{"compound": "LaMgPdZn2", "space_group": "Imm2", "method": "DFT-r2SCAN", "bulk modulus B [GPa]": 70}
{"compound": "Sc2ZrZn5", "space_group": "I4/mmm", "method": "DFT-r2SCAN", "bulk modulus B [GPa]": 93}
{"compound": "SnNbTe2", "space_group": "P-6m2", "method": "r2SCAN+rVV10", "bulk modulus B [GPa]": 53}
{"compound": "NdRuSiF", "space_group": "P4/nmm", "method": "DFT-r2SCAN", "bulk modulus B [GPa]": 119}
{"compound": "TiAl3-type Pd3In", "space_group": "I4/mmm", "method": "DFT-r2SCAN", "bulk modulus B [GPa]": 161}
{"compound": "LaIn2Bi", "space_group": "P4/mmm", "method": "DFT-r2SCAN", "bulk modulus B [GPa]": 52}
{"compound": "LaScTeO6", "space_group": "P-31c", "method": "DFT-r2SCAN", "bulk modulus B [GPa]": 134}
{"compound": "MgV2O4", "space_group": "I41/amd", "method": "DFT-r2SCAN", "bulk modulus B [GPa]": 177}
{"compound": "Ca2Ag", "space_group": "I4/mcm", "method": "DFT-r2SCAN", "bulk modulus B [GPa]": 30}
{"compound": "C3H13CaO11P", "space_group": "P21", "method": "r2SCAN+rVV10", "bulk modulus B [GPa]": 33}
{"compound": "ScWB4", "space_group": "Immm", "method": "DFT-r2SCAN", "bulk modulus B [GPa]": 271}
{"compound": "LuAlTeO6", "space_group": "P312", "method": "DFT-r2SCAN", "bulk modulus B [GPa]": 174}